At the DFT (r2SCAN) level, the (111) facet of popovite (Cu5O2(AsO4)2) (outermost layer O, subsurface O) shows a height of occupied surface states above the valence-band maximum (VBM) of 0.11 eV and a mean in-plane tensile surface stress of 0.4 N/m. At the DFT (r2SCAN) level, a (001)-oriented SrIrO4 surface (space group C2/c, No. 15) (outermost layer O, subsurface O and SrIr) shows a height of occupied surface states above the valence-band maximum (VBM) of 0.51 eV and a mean in-plane tensile surface stress of -1.4 N/m. According to DFT (r2SCAN), a (001)-oriented MgAu2F8 surface (space group P21/c, No. 14) (outermost layer F, subsurface F and Au) has a height of occupied surface states above the valence-band maximum (VBM) of 1.10 eV and a mean in-plane tensile surface stress of 0.5 N/m. At the r2SCAN+rVV10 level, a (101)-oriented ordered Hg0.5Cd0.5Se surface (space group I-42d, No. 122) (outermost layer half a plane of Se, subsurface Hg, Se and Cd) shows a height of occupied surface states above the valence-band maximum (VBM) of 0.23 eV and a mean in-plane tensile surface stress of 0.3 N/m. According to r2SCAN+U, a (001)-oriented monoclinic double perovskite Sr2NiTeO6 surface (outermost layer half a plane of Ni, subsurface O) has a height of occupied surface states above the valence-band maximum (VBM) of 0.12 eV, a bulk CBM minus lowest unoccupied surface-state energy of 0.26 eV and a mean in-plane tensile surface stress of -1.1 N/m. At the DFT (r2SCAN) level, the (111) surface of CdAl4O7 (space group C2/c) (ending in Cd over Al) shows a height of occupied surface states above the valence-band maximum (VBM) of 1.01 eV and a mean in-plane tensile surface stress of 0.0 N/m. According to r2SCAN+rVV10, a (30-2)-oriented Tl2PbGeS4 surface (space group P21/c, No. 14) (outermost layer S (out of TlPbGeS3), subsurface half a plane of TlS, Tl0.5Pb0.5Ge0.5S0.5 (out of TlPbGeS3), Tl0.5Pb0.5Ge0.5S2.5 (out of TlPbGeS3), half a plane of TlS, TlS, TlPbGeS2 (out of TlPbGeS3) and TlPbGeS3) has a height of occupied surface states above the valence-band maximum (VBM) of 0.10 eV and a mean in-plane tensile surface stress of 0.2 N/m. At the r2SCAN+U level, a (110)-oriented Ca2MnTa2O8 surface (space group C2/c, No. 15) (outermost layer CaO, subsurface O) shows a height of occupied surface states above the valence-band maximum (VBM) of 0.12 eV, a bulk CBM minus lowest unoccupied surface-state energy of 0.38 eV and a mean in-plane tensile surface stress of 0.8 N/m. At the DFT (r2SCAN) level, the (11-2) surface of BaMg2Si2O7 (space group C2/c) (ending in Ba over BaO and 4 O) shows a height of occupied surface states above the valence-band maximum (VBM) of 0.92 eV, a bulk CBM minus lowest unoccupied surface-state energy of 0.53 eV and a mean in-plane tensile surface stress of -0.3 N/m. At the r2SCAN+rVV10 level, a (10-4)-oriented BiN2F3 surface (space group P21/m, No. 11) (outermost layer 3 F (out of BiN2F3), subsurface BiN2 (out of BiN2F3) and BiN2F3) shows a height of occupied surface states above the valence-band maximum (VBM) of 0.28 eV, a bulk CBM minus lowest unoccupied surface-state energy of 0.10 eV and a mean in-plane tensile surface stress of 0.0 N/m. At the DFT (r2SCAN) level, a (311)-oriented Ba2AlSbO6 surface (space group Fm-3m, No. 225) (outermost layer half a plane of Sb, subsurface BaO3) shows a height of occupied surface states above the valence-band maximum (VBM) of 0.78 eV and a mean in-plane tensile surface stress of 0.9 N/m. According to DFT (r2SCAN), a (10-10)-oriented CaLa4Si3O13 surface (space group P63, No. 173) (outermost layer O, subsurface O and SiO) has a height of occupied surface states above the valence-band maximum (VBM) of 0.69 eV, a bulk CBM minus lowest unoccupied surface-state energy of 0.94 eV and a mean in-plane tensile surface stress of 0.8 N/m. According to r2SCAN+U, a (112)-oriented Ba3CrO5 surface (space group I4/mcm, No. 140) (outermost layer half a plane of Ba, subsurface O) has a height of occupied surface states above the valence-band maximum (VBM) of 0.10 eV and a mean in-plane tensile surface stress of 0.0 N/m. At the DFT (r2SCAN) level, the (100) surface of cristobalite-type BAsO4 (space group I-4) (ending in O over O) shows a height of occupied surface states above the valence-band maximum (VBM) of 1.31 eV and a mean in-plane tensile surface stress of 0.2 N/m. At the r2SCAN+rVV10 level, a (101)-oriented K2MgCl4 surface (space group I4/mmm, No. 139) (outermost layer half a plane of Cl, subsurface K) shows a height of occupied surface states above the valence-band maximum (VBM) of 0.12 eV, a bulk CBM minus lowest unoccupied surface-state energy of 0.10 eV and a mean in-plane tensile surface stress of 0.0 N/m. According to r2SCAN+rVV10, a (100)-oriented K2ReOCl5 surface (space group Pnma, No. 62) (outermost layer half a plane of O2Cl2, subsurface Re, 2 Cl, 2 K, Cl, 2 Cl, Cl, 2 K, 2 Cl, Re and O2Cl2) has a height of occupied surface states above the valence-band maximum (VBM) of 0.11 eV and a mean in-plane tensile surface stress of 0.1 N/m.